YSe on 3C-SiC(001) by r2SCAN with HSE06 band edges (remark: this method failed its lab check) → n-type SBH 0.86 eV, p-type SBH 1.36 eV
1L-PdS2 supported on Cu (111) by r2SCAN+rVV10 with HSE06 band edges (remark: the sheet didn't stay whole; this method failed a lab check: a barrier's change between two contacts, against spectra) → n-type SBH 0.652 eV, p-type SBH 1.58 eV
CdSe (0001)/Tm interface by r2SCAN with HSE06 band edges (remark: this method failed a lab check: a barrier's change between two contacts on one III–V crystal; this method failed a lab check: a barrier's change between two nitrides or other such compounds on Si or Ge; 4f levels left out) → n-type SBH -0.554 eV, p-type SBH 1.97 eV
1L-SnS supported on graphite by r2SCAN+rVV10 with HSE06 band edges (remark: this method failed a lab check: a barrier's change between two contacts, against spectra) → n-type SBH 1.789 eV, p-type SBH 0.349 eV
Nb5Sb4 on Ge(111) by r2SCAN with HSE06 band edges (remark: this method failed its lab check) → n-type SBH 0.62 eV, p-type SBH 0.04 eV
BeO (10−10) (wurtzite structure)/NiAl (110) interface by r2SCAN+rVV10 with HSE06 band edges → n-type SBH 4.94 eV
Pd2Si (0001) on SrZnO2 (001) by r2SCAN+rVV10 with HSE06 band edges (remark: this method failed a lab check: a barrier's change between two metals on one substrate) → n-type SBH 0.10 eV, p-type SBH 3.75 eV
ZrTe5 (010) on rhombohedral InSe (0001) by r2SCAN+rVV10 with HSE06 band edges (remark: this method failed a lab check: a barrier's change between two metals on one substrate) → n-type SBH 0.11 eV, p-type SBH 1.01 eV
1L-MoSe2 supported on Bi (0001) by r2SCAN+rVV10 with HSE06 band edges (remark: this method failed a lab check: a barrier's change between two contacts, against spectra) → n-type SBH 0.272 eV, p-type SBH 1.533 eV
SiGe (110)/Cu2Sb interface by r2SCAN with HSE06 band edges (remark: this method failed its lab check) → n-type SBH 0.79 eV, p-type SBH 0.25 eV
Si (111)/Ta2AlC interface by r2SCAN with HSE06 band edges (remark: this method failed its lab check) → n-type SBH 0.22 eV, p-type SBH 0.90 eV
CuSe2 (101) on NaCl (100) by r2SCAN+rVV10 with HSE06 band edges (remark: this method failed a lab check: a barrier's change between two metals on one substrate) → n-type SBH 4.26 eV, p-type SBH 2.43 eV
Hf5Sn3 on 4H-SiC(0001) by r2SCAN with HSE06 band edges (remark: this method failed its lab check) → n-type SBH 0.98 eV, p-type SBH 2.16 eV
InGaP2 (001)/VSi2 interface by r2SCAN with HSE06 band edges (remark: this method failed a lab check: a barrier's change between two contacts on one III–V crystal; this method failed a lab check: a barrier's change between two nitrides or other such compounds on Si or Ge) → n-type SBH 0.64 eV, p-type SBH 1.09 eV
InGaAs2 (110)/RhTe interface by r2SCAN with HSE06 band edges (remark: this method failed its lab check) → n-type SBH 0.02 eV, p-type SBH 0.49 eV
c-BN (001)/HfGa3 interface by r2SCAN with HSE06 band edges (remark: this method failed its lab check) → n-type SBH 2.77 eV, p-type SBH 3.01 eV
ZnTe (110)/K interface by r2SCAN with HSE06 band edges (remark: this method failed a lab check: a barrier's change between two contacts on one III–V crystal; this method failed a lab check: a barrier's change between two nitrides or other such compounds on Si or Ge) → n-type SBH 1.54 eV, p-type SBH 0.42 eV